Simulation summary

C3 Mo2 Sm2 (C2/m) by HSE06 (remark: other calculations of this phase find no net moment) => net magnetic moment 10.70 μB per formula unit
S3 Sb1 Sm1 (P21/c) by r2SCAN (remark: 4f moments left out) => net magnetic moment 0.00 μB/formula unit